Computed values

compound & space group & system & functional & mean isomer shift against Ir metal [mm/s] \\
\hline
Ir$_3$SrSi$_2$ & Imma, #74 & Ir-193 Mossbauer data & r2SCAN & -0.34 \\
Ir$_6$MoV & P$\bar{6}$m2, #187 & Ir-193 Mossbauer data & r2SCAN & 0.60 \\
ScIrAl & P-62m & 193Ir Mössbauer spectrum & r2SCAN & 1.96 \\
In$_3$Ir$_2$Ca$_2$Ge & Cm, #8 & Ir-193 Mossbauer data & r2SCAN & 0.26 \\
Ir$_4$Sr$_2$Ge$_3$As & P$\bar{4}$m2, #115 & Ir-193 Mossbauer data & r2SCAN & 0.02 \\
Ir$_5$Co$_3$ & C2/c, #15 & Ir-193 Mossbauer data & r2SCAN & 0.43 \\